Compound	Symmetry	System	Method	Remark	Result
CaCuGa	C2/m	-	r2SCAN	-	V/N 19.5 Å3/atom
HfZrTa4Nb4	P4/m	spin-orbit: if heavy	Eliashberg theory (on r2SCAN's linear response, with PBEsol's spin-orbit correction)	-	superconducting Tc within the isotropic approximation to Eliashberg theory 15.4 K; anisotropic Eliashberg Tc (r2SCAN, with any spin-orbit correction) 15.7 K; λ 1.48; logarithmic average phonon frequency ω_log in r2SCAN, including any spin-orbit correction 12.0 meV; Sommerfeld coefficient γ (r2SCAN, SOC-corrected where applicable) 88.40 mJ/(mol K²); clean-limit London penetration depth (r2SCAN, with any spin-orbit correction) 62 nm
WTe0.5Se1.5	P63/mmc	random alloy	r2SCAN+rVV10	-	E_mix 14.5 meV atom⁻¹; enthalpic interaction parameter 0.116 eV per shared site; density ρ 9.17 g/cm^3; V/V_Vegard − 1 1.1 %
Li3Hf4Ni4In3Pb	R3m	temperature: 300	Boltzmann equation in PET-MAD, on a structure that the potential relaxed and DFT didn't	-	orientationally averaged κph at T = 300 K from the BTE with MLIP force constants 2.81 W/(m·K); lattice contribution to the thermal conductivity at 300 K, maximum over all directions (Boltzmann transport, machine-learnt potential) 2.86 W/(m·K); smallest eigenvalue of κ_lat (ML potential, phonon BTE, T = 300 K) 2.70 W/(m·K); MLIP-based Boltzmann-transport lattice thermal conductivity anisotropy (highest/lowest direction) at 300 K 1.06; MLIP-BTE average κ_lat at 300 K with no isotope scattering 2.82 W/(m·K); mean relative phonon linewidth at 300 K (BTE, machine-learning potential) 1.43 %
Mg2Rh3Bi	P-3m1	-	r2SCAN	-	K0 140 GPa
CaLa4Mg	P4/mmm	-	r2SCAN	-	shear modulus 14.2 GPa; Young's modulus E 35.4 GPa; Poisson's ratio σ 0.25; density ρ 4.63 g/cm^3; K 23.3 GPa; universal anisotropy index A^U 2.7
KAg2ScCl6	R3	-	r2SCAN+rVV10	-	CBM effective mass 8.60 m_0
C6H3Ag2ClO4S	P2_1/c	-	r2SCAN+rVV10	-	hole effective mass mh* at 6° to the [10−1] axis 5.3 m_0; mh at 20° to the (001) plane normal 11 m_0; b-axis hole effective mass 18 m_0
Mn2Ni3Pt3	Pmmm	-	r2SCAN	-	number of 3d electrons per manganese atom in filled states 5.6; occupied Mn 3d band centre relative to EF -2.63 eV; number of 3d electrons per nickel atom in filled states 8.8; occupied Ni 3d band centre relative to EF -1.91 eV; number of 5d electrons per platinum atom in filled states 9.1; occupied Pt 5d band centre relative to EF -3.56 eV
Ca11Re4O24	I4_1	-	r2SCAN	-	elastic stiffness constant C11 208 GPa; elastic stiffness constant C12 78.9 GPa; elastic stiffness constant C33 99.1 GPa; elastic stiffness constant C44 49.0 GPa; elastic stiffness constant C66 56.9 GPa
SrMo(BO3)2	R-3	-	r2SCAN+U	-	electric field gradient (EFG) Vzz at strontium nuclei -5.32 ×10²¹ V/m²; asymmetry parameter of the electric field gradient at Sr 0.00; absolute value of the nuclear quadrupole coupling constant of strontium 39.2 MHz; highest nuclear quadrupole resonance frequency of strontium 6.54 MHz; electric field gradient (EFG) Vzz at molybdenum nuclei 17.2 ×10²¹ V/m²; asymmetry parameter of the electric field gradient at Mo 0.00
Ca(PF6)F	P-1	-	r2SCAN	-	shear modulus 17.4 GPa; Young's modulus E 46.1 GPa; Poisson's ratio σ 0.33; density ρ 3.19 g/cm^3; K 41.3 GPa; universal anisotropy index A^U 6.2
Ta2Co2Ag	P4/mbm	-	PET-OMat-S (machine-learned potential)	-	K0 187 GPa
fcc Au(110) grown on orthorhombic YCuS2(101), coincidence cell 4	-	-	r2SCAN+rVV10	-	minimum interfacial distance 2.59 Å; interface dipole potential step ΔV 0.194 eV
Y3IrO7	P2_1/m	-	r2SCAN	-	percentage lattice strain Δa/a at 1% volume dilatation 0.24; Δb/b (%) per 1% ΔV/V 0.31; percent change in lattice parameter c per 1% change in volume 0.32
Cu(Ge) alloy at 500 K	-	-	r2SCAN	-	grain boundary segregation free energy -0.398 eV; strongest segregation energy -0.565 eV; lattice volume expansion per solute atom 3.68 Å3
Ti3Rh2	P4/mmm	-	r2SCAN	-	real relative permittivity (n² − k²) at 633 nm 0.41; dielectric loss factor ε″ at 633 nm wavelength 15
C6H6N4Ni	Pbcn	-	r2SCAN+rVV10	-	convex hull distance ΔE_hull 160 meV atom⁻¹; E_coh 4.99 eV/atom; density ρ 1.96 g/cm^3
Hf3NbCN3	Amm2	-	HSE06	-	θD from the mean sound velocity 552.6 K
ordered Mo0.5W0.5N2	P-6m2	1 + 1 superlattice	DSH	-	calculated energy band gap 1.29 eV
SrIrGa2	R-3m	-	r2SCAN	-	density of states at the Fermi level 0.37 per eV per atom
Ta3Ag	Cmmm	at 8 GPa	r2SCAN	-	K0 210 GPa
BaAuSn3	I4mm	-	r2SCAN	-	ωp 4.51 eV; root mean square (RMS) electron velocity on the Fermi surface 9.84 ×10⁵ m/s; λ × ρ0 25.9 ×10⁻¹⁶ Ω m²; minimum unscreened plasma frequency 2.23 eV; maximum plasma energy ħω_p 5.30 eV; ρ0λ along the best axis 19.5 ×10⁻¹⁶ Ω m²
DyNi2B2C	I4/mmm	-	r2SCAN	-	colour parameter L* 76; a* (CIELAB colour) 3; CIELAB yellow-blue coordinate b* -2; chroma C* 4
ordered Hf0.5Zr0.5O2	Pc	Y replacing Zr adjacent to Ga replacing Hf, an ordered alloy	r2SCAN	the host may rearrange around Ga_Hf–Y_Zr(+2); the host may rearrange around Ga_Hf–Y_Zr(+1)	double donor level (2+/+) above Ev -0.23 eV
LiSr2PuO6	P21/c	-	r2SCAN shifted to the HSE06 gap	-	refractive index n (λ → ∞) 2.10; electronic dielectric constant 4.42; refractive index at a wavelength of 589 nm 2.19; Δn (long-wavelength limit) 0.012; 589 nm birefringence 0.012; Abbe's number 16
Cs2SiAs2	P42/mcm	-	r2SCAN+rVV10	-	density ρ 4.21 g/cm^3; decomposition energy (negative if stable) 47 meV atom⁻¹; E_coh 3.08 eV/atom
römerite (Fe3(SO4)4·14H2O)	-	-	r2SCAN+U+rVV10	-	minimum hydrogen–oxygen bond distance d_min 0.97 Å; minimum sulfur–oxygen bond distance d_min 1.46 Å; minimum iron–oxygen bond distance d_min 1.96 Å
Rb3NaIrO6	R-3c	-	r2SCAN	-	E_f -1.27 eV/atom
W4Pt4Ag3Au	I4mm	-	r2SCAN	-	density ρ 17.52 g/cm^3; mean nearest-neighbour distance 2.740 Å; cell parameter a 3.953 Å; unit-cell edge length c 24.70 Å; mean nearest-neighbour (NN) distance of silver for a coordination number of 12 2.882 Å; mean nearest-neighbour (NN) distance of gold for a coordination number of 12 2.883 Å
amorphous Al59Zr41 oxide	-	-	r2SCAN+rVV10	a learned potential made the glass; this method failed its lab check; its conductivities tend to be low	κAF at 100 K 0.474 W/(m·K); κAF at 150 K 0.721 W/(m·K); κAF at 200 K 0.910 W/(m·K); κAF at 250 K 1.05 W/(m·K); κAF at 400 K 1.28 W/(m·K); κAF at 500 K 1.36 W/(m·K)
AgInSiS4	I-4	-	r2SCAN	-	phonon frequency ω of the mode with the highest Raman intensity 278 cm⁻¹; percent of the area under the Raman spectrum due to the strongest band 58; differential Raman cross section per unit volume of the strongest line 2400 ×10⁻⁹ per cm per sr; combined scattering efficiency of all Raman-active modes 4200 ×10⁻⁹ per cm per sr; isotropic average of the electronic dielectric tensor 5.41